{"formula": "orthorhombic FeP3O9", "sg": "P2_12_12_1, #19", "xc": "r2SCAN+U", "mean Fe Bader volume [Å^3]": 7.5, "mean P Bader volume [Å^3]": 2.8, "mean O Bader volume [Å^3]": 15.2}
{"formula": "amorphous Zn0.53Sn0.47O1.47", "xc": "r2SCAN+rVV10", "remark": "a learned potential made the glass", "mass density [g/cm3]": 6.235, "tensile modulus [GPa]": 118, "avg. CN of cations": 5.16, "mean bond distance [Å]": 2.040, "ΔEf [eV atom⁻¹]": -1.68}
{"formula": "tetragonal ScMg4Pd5", "sg": "P4/mmm, #123", "xc": "DFT (r2SCAN)", "mean Sc Bader volume [Å^3]": 10.3, "mean Mg Bader volume [Å^3]": 5.6, "mean Pd Bader volume [Å^3]": 25.8}
{"formula": "amorphous Ge36Te35Se29", "xc": "r2SCAN+rVV10", "remark": "a learned potential made the glass", "mean Born effective charge of germanium [e]": 2.19, "mean Born effective charge of selenium [e]": -1.62, "mean Born effective charge of tellurium [e]": -0.91}
{"formula": "Sr3Zn3Si", "sg": "C2/m", "xc": "DFT (r2SCAN)", "reflectance at 450 nm [%]": 45, "reflectance at 550 nm [%]": 43, "reflectance at 633 nm [%]": 47, "reflectance at 650 nm [%]": 47}
{"formula": "orthorhombic BaSiO3", "sg": "P2_12_12_1, #19", "case": "n-type conduction", "xc": "r2SCAN + spin-orbit coupling", "largest ratio of power factor to scattering time at 300 K [×10¹⁰ W/(m K² s)]": 2.8, "largest ratio of power factor to scattering time at 600 K [×10¹⁰ W/(m K² s)]": 7.8, "largest ratio of power factor to scattering time at 900 K [×10¹⁰ W/(m K² s)]": 14}
{"formula": "cubic V3Fe", "sg": "Pm-3n, #223", "case": "biaxially strained by -2.25% in the (001) plane", "xc": "hybrid DFT (HSE06)", "minimum optical phonon frequency ω_min at the Γ point (imaginary modes negative) [cm⁻¹]": 174.8}
{"formula": "Ru3RhSi4", "sg": "Im-3m", "case": "(211) surface", "xc": "DFT (r2SCAN)", "surface formation energy [J m-2]": 1.26}
{"formula": "orthorhombic NbWC2", "sg": "Pmm2, #25", "case": "superlattice with a 3 + 3 repeat", "xc": "DFT (r2SCAN)", "ρ [g/cm3]": 11.35, "mean NN distance [Å]": 2.215, "a [Å]": 2.852, "lattice parameter b [Å]": 8.979, "cell parameter along the c axis [Å]": 5.158, "mean separation ⟨d⟩ between tungsten and its 6 closest neighbors [Å]": 2.212}
{"formula": "triclinic K2CrWN4", "sg": "P1, #1", "xc": "DFT (r2SCAN)", "magnetic moment per atom [μB per atom]": 0.00}
{"formula": "CaWN3", "sg": "C2/m", "xc": "DFT (r2SCAN)", "formation energy from the elements [eV atom⁻¹]": -0.83}
{"formula": "amorphous Al34Sn32In20Ga14 oxide", "xc": "r2SCAN+rVV10", "remark": "a learned potential made the glass", "harmonic vibrational heat capacity per unit mass at 100 K [J/g·K]": 0.173, "harmonic vibrational heat capacity per unit mass at 150 K [J/g·K]": 0.267, "harmonic vibrational heat capacity per unit mass at 200 K [J/g·K]": 0.345, "harmonic vibrational heat capacity per unit mass at 250 K [J/g·K]": 0.405, "harmonic vibrational heat capacity per unit mass at 300 K [J/g·K]": 0.451, "harmonic vibrational heat capacity per unit mass at 400 K [J/g·K]": 0.511}
{"formula": "trigonal KGaCr2O8", "sg": "P-3, #147", "xc": "r2SCAN shifted to the HSE06 gap", "ordinary-ray index of refraction at a wavelength of 589 nm": 2.10, "c-axis refractive index at 589 nm": 2.14}
{"formula": "hexagonal MgZnGe", "sg": "P6_3/mmc, #194", "xc": "r2SCAN+SOC", "formation energy from the elements [eV atom⁻¹]": -0.07}
{"formula": "trigonal Mg2ScAsSe2", "sg": "P3m1, #156", "xc": "r2SCAN+rVV10", "ρ [g/cm3]": 4.40, "ΔE vs. competing phases [meV atom⁻¹]": 65, "cohesive energy per atom [eV atom⁻¹]": 4.17}
{"formula": "Ca3PN", "sg": "Pnma", "case": "at 600 K", "xc": "DFT (r2SCAN)", "median free path of the heat carriers [nm]": 5.7, "median velocity of the phonons responsible for heat conduction [km s⁻¹]": 3.2, "median lifetime of the phonons responsible for heat conduction [ps]": 1.9}
{"formula": "GaSb(100) on a CdSnAs2(100) substrate, fit 3", "xc": "r2SCAN+rVV10", "remark": "not checked against measurements", "valence-band offset (GaSb minus CdSnAs2) [eV]": 0.51, "conduction-band offset (GaSb minus CdSnAs2) [eV]": 0.80}
{"formula": "monoclinic SrFeCr2O8", "sg": "C2/m, #12", "xc": "r2SCAN+U", "remark": "has imaginary modes", "frequency of the most unstable phonon mode [cm⁻¹]": -69, "highest phonon frequency ω_max [cm⁻¹]": 998, "frequency of the uppermost LO branch as q → 0 [cm⁻¹]": 998}
{"formula": "triclinic V2Si2O7", "sg": "P-1, #2", "xc": "r2SCAN+U", "volume per atom [A^3/atom]": 10.8}
{"formula": "orthorhombic NaSi3Ge3", "sg": "Cmc2_1, #36", "xc": "MACE-MPA-0 (machine-learned potential)", "remark": "doubtful: it relaxed to a cell whose proportions differ from the given one's by over 8%", "VRH shear modulus G [GPa]": 28.61, "Hill Young's modulus EH [GPa]": 73.78, "ω_max(Γ) of the simulation cell [cm⁻¹]": 335.3, "E_mix (ref. NaSi6 and NaGe6, both Cmcm) [meV atom⁻¹]": 20.11, "polycrystalline Poisson's ratio ν (Hill average)": 0.289, "longitudinal acoustic velocity (polycrystalline average) [km s⁻¹]": 5.094}
{"formula": "cubic ErPt2", "sg": "Fd-3m, #227", "xc": "DFT (r2SCAN)", "shear modulus G [GPa]": 81.7, "tensile modulus [GPa]": 214, "Poisson's ratio": 0.31, "ρ [g/cm3]": 16.9, "bulk modulus (K) [GPa]": 185, "universal anisotropy index (5G_V/GR + KV/KR − 6)": 0.32}
{"formula": "TiO(001)/RbLaO2(0001) interface", "xc": "r2SCAN+rVV10", "closest atomic contact across the interface [Å]": 2.87, "interface dipole (ID) [eV]": 2.30}
{"formula": "Sc3VO6", "sg": "R-3", "xc": "r2SCAN+U shifted to the HSE06 gap", "long-wavelength limit of the optical refractive index n∞": 2.01, "ion-clamped dielectric constant": 4.06, "refractive index at 589 nm": 2.06, "birefringence in the long-wavelength limit": 0.013, "birefringence at 589 nm": 0.012, "V-number": 32}
{"formula": "CuInSeS", "sg": "I212121", "xc": "hybrid DFT (HSE06)", "κ_lat (a axis, 300 K, HSE06 BTE) [W m-1 K-1]": 5.86, "phononic thermal conductivity κph parallel to the crystallographic b axis at 300 K from the BTE at the HSE06 level [W m-1 K-1]": 5.49, "κL along c at 300 K (HSE06, phonon BTE) [W m-1 K-1]": 5.61, "HSE06 BTE mean free path Λ50 at 50% thermal conductivity accumulation at 300 K [nm]": 203.3, "Tr(κL)/3 of the isotope-pure crystal at 300 K from the phonon Boltzmann equation with HSE06 [W m-1 K-1]": 5.68, "four-phonon scattering rate normalized to the total rate for heat-carrying phonons at 300 K (BTE at the HSE06 level) [%]": 16.7}
{"formula": "orthorhombic CaNi2GeN", "sg": "Cmcm, #63", "xc": "DFT (r2SCAN)", "Fermi-level density of states [per eV per atom]": 0.47}
{"formula": "orthorhombic Ba6Au5As", "sg": "Immm, #71", "xc": "DFT (r2SCAN)", "per-atom electron population of the occupied Ba(5p) states": 6.0, "mean energy of the filled barium 5p states measured from the Fermi level [eV]": -14.29, "per-atom electron population of the occupied Au(5d) states": 9.9, "mean energy of the filled gold 5d states measured from the Fermi level [eV]": -4.52, "per-atom electron population of the occupied As(4s) states": 1.8, "mean energy of the filled arsenic 4s states measured from the Fermi level [eV]": -9.88}
{"formula": "orthorhombic ZrP2S7", "sg": "Fddd, #70", "xc": "r2SCAN+rVV10", "formation energy from the elements [eV atom⁻¹]": -0.74}
{"formula": "monoclinic Ba6As3IBr2", "sg": "C2/m, #12", "xc": "r2SCAN+rVV10", "mean Ba Bader volume [Å^3]": 30.5, "mean As Bader volume [Å^3]": 47.6, "mean I Bader volume [Å^3]": 53.3, "mean Br Bader volume [Å^3]": 45.9}
{"formula": "monoclinic Rb5LiNiSi2O8", "sg": "C2/c, #15", "case": "temperature: 300 K", "xc": "r2SCAN+U", "third-order force as a percentage of the second-order force for classical thermal displacements": 18, "percentage contribution of four-phonon processes to the scattering of heat-carrying phonons": 21, "percentage contribution of tunneling to thermal conductivity": 42}
{"formula": "Rh3Zn2Sb", "sg": "P-3m1", "case": "+1% uniaxial strain along [11-20]", "xc": "DFT-PBEsol", "N(E) within ~0.2 eV of EF [states/eV per atom]": 0.551, "total energy per atom referenced to zero strain [meV atom⁻¹]": 0.720, "axial stress under uniaxial loading (tensile positive) [GPa]": 1.566}
{"formula": "epsilon-W2C (10-10)", "case": "top layer a half-occupied layer of W2C, then W2C", "xc": "DFT (r2SCAN)", "surface formation energy [J m-2]": 3.16}
{"formula": "SbTe3", "sg": "P4/mmm", "xc": "r2SCAN+rVV10", "interband imaginary permittivity ε″ at 0.5 eV": 85, "interband imaginary permittivity ε″ at 0.75 eV": 59, "interband imaginary permittivity ε″ at 1 eV": 32, "interband imaginary permittivity ε″ at 1.25 eV": 17, "interband imaginary permittivity ε″ at 1.5 eV": 9.4, "interband imaginary permittivity ε″ at 2 eV": 3.9}